First-principles data

formula  space group  system  theory  remark  result
Ca2ZrO4  Pbam, No. 55  native Ca interstitial (Ca(i))  r2SCAN with HSE06 band edges  further charges may be stable  (2+/1+) CTL above the VBM 4.60 eV; (2+/1+) CTL below the CBM 0.87 eV; (1+/0) CTL above the VBM 5.03 eV; (1+/0) CTL below the CBM 0.44 eV
KIO4 (potassium periodate)  I4_1/a, No. 88  H interstitial defect (H(i)), in equilibrium with the phases into which the crystal would decompose  r2SCAN with HSE06 band edges  -  formation energy E_f of the defect with charge +1 for a Fermi level at the top of the valence band -1.57 eV; formation energy E_f of the defect with charge 0 for a Fermi level at the top of the valence band 1.22 eV; formation energy E_f of the defect with charge -1 for a Fermi level at the top of the valence band 4.06 eV
HfGeO4 (hafnium germanate)  P4/nbm, No. 125  -  DFT-LDA  doubtful: it includes the strain energy of another functional's geometry  ΔH_f -2.99 eV/atom
RaSr2As2  P-3m1  -  r2SCAN+rVV10 shifted to the HSE06 gap  -  RI at 589 nm (polarization ⊥ c) 3.11; RI at 589 nm (along c) 3.12
HfCu2In  -  thin film exposing the (110) face, about 9 Å thick, with Au for the outermost Cu  r²SCAN  -  work function Φ 4.81 eV
Fe7C3  Pnma  -  GGA-PBE  -  spin moment of iron 1.86 μB
CuO (cupric oxide)  I4_1/acd, No. 142  -  r2SCAN+U  -  theoretical bandgap energy 1.62 eV
Na3HoI6  C2, No. 5  -  r2SCAN+rVV10  -  mean Bader basin volume V_Bader of Na 10.0 Å3; mean Bader basin volume V_Bader of Ho 16.8 Å3; mean Bader basin volume V_Bader of I 53.5 Å3
Pb2SnS2Se  P-3m1, No. 164  -  GGA-PBEsol  -  average volume per atom 25.9 Å^3/atom
Rh2AsTe  P4mm, No. 99  -  r2SCAN+rVV10  -  D(E_F) with spin-orbit interaction 0.32 per eV per atom
Rb2KLaBr6  P2_1/c, No. 14  -  r2SCAN+SOC  -  r2SCAN band gap with spin-orbit coupling 4.49 eV
tetragonal AlInP2(001) [zincblende (100)] on tetragonal praseodymium oxybromide (001)  -  -  r2SCAN+rVV10  -  interfacial work of separation 0.447 J m-2; shortest nearest-neighbour distance across the interface 3.03 Å; interface dipole 0.186 eV
Tl2CrZr2Se6  C2/m  -  r2SCAN+rVV10 shifted to the HSE06 gap  -  RI at 589 nm (vibration direction 8° from a) 2.75; refractive index n along [010] at λ = 589 nm 3.18; principal refractive index at 589 nm (axis nearly normal to the ab plane) 3.19
GaGeAsS  P3m1, No. 156  mobile electrons  r2SCAN+SOC  The undoped crystal's own electrons and holes change the coefficient by 10 μV/K or more up to 10¹⁸ per cm³ at 900 K, and the second set's often at heavier doping and lower temperature too. Those values hang on the gap, and on giving electrons and holes the same relaxation time. r2SCAN usually makes a gap too narrow. HSE06 gives these bands a gap of 1.50 eV  peak τ-scaled power factor σS²/τ at 300 K under the constraint abs(S) ≥ 100 μV K⁻¹ 23 ×10¹⁰ W/(m K² s)
RbKSe6  C2/m, No. 12  -  GGA-PBEsol  -  frequency of the lowest Γ-point optical mode (negative values denote imaginary frequencies) -38.27 cm-1
TlAgO(SeO4)  C2/c, No. 15  -  r2SCAN shifted to the HSE06 gap  -  refractive index n at 589 nm for polarisation normal to (100) 1.95; RI at 589 nm (along c) 2.13; refractive index n along [010] at λ = 589 nm 2.31
Sr2BiScO6  P21/c  Li on Sr's site, in the growth that favours it most  r2SCAN with HSE06 band edges  further charges may be stable  formation energy E_f of the defect with charge +2 for a Fermi level at the top of the valence band 1.16 eV; formation energy E_f of the defect with charge +1 for a Fermi level at the top of the valence band 1.96 eV; formation energy E_f of the defect with charge -1 for a Fermi level at the top of the valence band 3.67 eV
Ti3FeCo2  P4/mmm, No. 123  -  r²SCAN  doubtful  magnetic moment per atom 0.30 μB per atom
a-Ge0.45Sb0.18Se0.37  -  -  r2SCAN+rVV10  a learned potential made the glass; this method failed its lab check; its conductivities tend to be low  Allen–Feldman thermal conductivity κ_AF at T = 100 K 0.174 W/m-K; Allen–Feldman thermal conductivity κ_AF at T = 150 K 0.186 W/m-K; Allen–Feldman thermal conductivity κ_AF at T = 200 K 0.190 W/m-K; Allen–Feldman thermal conductivity κ_AF at T = 250 K 0.193 W/m-K; Allen–Feldman thermal conductivity κ_AF at T = 400 K 0.195 W/m-K; Allen–Feldman thermal conductivity κ_AF at T = 500 K 0.196 W/m-K
Cs2UTeI5  I4mm, No. 107  -  r2SCAN+U shifted to the HSE06 gap  -  theoretical offset of the absorption onset above the band gap 0.07 eV; photon energy at which the direct absorption coefficient reaches 10 μm⁻¹ 1.74 eV; α at 589 nm (direct transitions only) 0.90 per μm; limiting efficiency of a 0.5-micrometre-thick solar cell based on the direct absorption spectrum 29.8 %
CsAmS2  R-3m, No. 166  -  r2SCAN+rVV10  -  average volume per atom 30.1 Å^3/atom
HgTeSe2  C2/m, No. 12  -  RS-DDH  -  theoretical bandgap energy 0.70 eV
γ′-Cu3Al(100)/triclinic HZO(101) [baddeleyite (-101)]  -  -  r2SCAN+rVV10 with HSE06 band edges  this method failed a lab check: a barrier's change between two metals on one substrate  n-type barrier height 1.51 eV; p-type barrier height 3.86 eV
PbCl2-type thorium disulfide  Pnma, No. 62  hole-type charge carriers  r2SCAN+SOC  -  thermoelectric power at 900 K and a carrier density of 1e+18 cm⁻³ 700 μV K⁻¹; thermoelectric power at 900 K and a carrier density of 1e+19 cm⁻³ 504 μV K⁻¹; thermoelectric power at 900 K and a carrier density of 1e+20 cm⁻³ 314 μV K⁻¹; thermoelectric power at 900 K and a carrier density of 1e+21 cm⁻³ 148 μV K⁻¹
Sc4C2Se  Cmcm  -  r²SCAN  -  density of electronic states at ε_F 0.37 per eV per atom
GaAlS3  Cc, No. 9  hole-type charge carriers  HSE06+SOC  -  thermoelectric power at 300 K and a carrier density of 1e+18 cm⁻³ 633 μV K⁻¹; thermoelectric power at 300 K and a carrier density of 1e+19 cm⁻³ 435 μV K⁻¹; thermoelectric power at 300 K and a carrier density of 1e+20 cm⁻³ 241 μV K⁻¹; thermoelectric power at 300 K and a carrier density of 1e+21 cm⁻³ 83 μV K⁻¹
Zr2GaTe  Cmcm, No. 63  -  r2SCAN+rVV10  -  interband imaginary permittivity ε″ at 3 eV 12; interband imaginary permittivity ε″ at 5 eV 9.1
Ni4Cu3Al  I4/mmm, No. 139  -  r²SCAN  -  calculated density 8.50 g/cc; formation energy ΔE_cp relative to the most competing phases 59 meV atom⁻¹; atomisation energy per atom 4.39 eV/atom; density of states at the Fermi level 0.53 per eV per atom
Y3Au2Al7  R-3m  -  r²SCAN  -  N(E) within ~0.4 eV of E_F 0.348 states/eV per atom
LiU2O6  Pnn2, No. 34  -  r2SCAN+U  -  mean Bader basin volume V_Bader of Li 3.2 Å3; mean Bader basin volume V_Bader of U 15.2 Å3; mean Bader basin volume V_Bader of O 15.8 Å3
NaMgAs  P4/nmm, No. 129  -  r²SCAN  -  ratio of bulk to shear moduli (K/G) 1.61; longitudinal acoustic velocity 4.76 km/s; transverse acoustic velocity 2.77 km/s; mean sound velocity v_m 3.08 km/s; T_D 323 K; minimum lattice contribution to the thermal conductivity 0.71 W/m-K
Ba2HfMoO6  I4/mmm, No. 139  -  r2SCAN+U  -  electron effective mass for density of states calculations 1.7 mₑ; N_c at 300 K 5.4e+19 cm⁻³; energy separation to the next conduction band of the same spin 0.88 eV; effective mass (holes) 4.7 mₑ; density-of-states mass m_d* for holes 10 mₑ; effective valence band density of states (300 K) 8.3e+20 cm⁻³